| crystal | space group | method | average distance from the V site to its 6 nearest neighbors [Å] |
|---|---|---|---|
| V3Hf2Ta3C8 | P2/m | PBEsol | 2.127 |